Task: estimate the r2SCAN+rVV10 result for amorphous (Al2O3)0.549(Y2O3)0.221(SrO)0.23 (remark: a learned potential made the glass).
Answer: phonon heat capacity Cv(100 K) in the harmonic approximation 0.219 J/g·K, phonon heat capacity Cv(150 K) in the harmonic approximation 0.344 J/g·K, phonon heat capacity Cv(200 K) in the harmonic approximation 0.445 J/g·K, phonon heat capacity Cv(250 K) in the harmonic approximation 0.525 J/g·K, phonon heat capacity Cv(300 K) in the harmonic approximation 0.586 J/g·K and phonon heat capacity Cv(400 K) in the harmonic approximation 0.668 J/g·K

Task: estimate the r2SCAN+rVV10 result for amorphous (SiO2)0.674(MgO)0.257(B2O3)0.07 (remark: a learned potential made the glass).
Answer: phonon heat capacity Cv(100 K) in the harmonic approximation 0.282 J/g·K, phonon heat capacity Cv(150 K) in the harmonic approximation 0.444 J/g·K, phonon heat capacity Cv(200 K) in the harmonic approximation 0.579 J/g·K, phonon heat capacity Cv(250 K) in the harmonic approximation 0.691 J/g·K, phonon heat capacity Cv(300 K) in the harmonic approximation 0.784 J/g·K and phonon heat capacity Cv(400 K) in the harmonic approximation 0.924 J/g·K

Task: estimate the r2SCAN+rVV10 result for amorphous (SiO2)0.621(K2O)0.13(MgO)0.249 (remark: a learned potential made the glass).
Answer: phonon heat capacity Cv(100 K) in the harmonic approximation 0.319 J/g·K, phonon heat capacity Cv(150 K) in the harmonic approximation 0.469 J/g·K, phonon heat capacity Cv(200 K) in the harmonic approximation 0.588 J/g·K, phonon heat capacity Cv(250 K) in the harmonic approximation 0.684 J/g·K, phonon heat capacity Cv(300 K) in the harmonic approximation 0.762 J/g·K and phonon heat capacity Cv(400 K) in the harmonic approximation 0.875 J/g·K

Q: What does r2SCAN+rVV10 give for amorphous (Ta2O5)0.278(HfO2)0.389(Al2O3)0.111(ZrO2)0.222 (remark: a learned potential made the glass)?
A: The phonon heat capacity Cv(100 K) in the harmonic approximation is 0.131 J/g·K, the phonon heat capacity Cv(150 K) in the harmonic approximation is 0.199 J/g·K, the phonon heat capacity Cv(200 K) in the harmonic approximation is 0.253 J/g·K, the phonon heat capacity Cv(250 K) in the harmonic approximation is 0.294 J/g·K, the phonon heat capacity Cv(300 K) in the harmonic approximation is 0.325 J/g·K and the phonon heat capacity Cv(400 K) in the harmonic approximation is 0.366 J/g·K.

Task: estimate the r2SCAN+rVV10 result for amorphous (SiO2)0.61(CaO)0.39 (remark: a learned potential made the glass).
Answer: phonon heat capacity Cv(500 K) in the harmonic approximation 0.917 J/g·K and phonon heat capacity Cv(600 K) in the harmonic approximation 0.965 J/g·K

Q: What does r2SCAN+rVV10 give for amorphous As19Te34Se47 (at.%) (remark: a learned potential made the glass)?
A: The phonon heat capacity Cv(500 K) in the harmonic approximation is 0.259 J/g·K and the phonon heat capacity Cv(600 K) in the harmonic approximation is 0.260 J/g·K.

Q: What does r2SCAN+rVV10 give for amorphous Sb44Se56 (at.%) (remark: a learned potential made the glass)?
A: The phonon heat capacity Cv(500 K) in the harmonic approximation is 0.252 J/g·K and the phonon heat capacity Cv(600 K) in the harmonic approximation is 0.253 J/g·K.

Task: estimate the r2SCAN+rVV10 result for amorphous Ge43Sb25Se32 (at.%) (remark: a learned potential made the glass).
Answer: phonon heat capacity Cv(500 K) in the harmonic approximation 0.282 J/g·K and phonon heat capacity Cv(600 K) in the harmonic approximation 0.284 J/g·K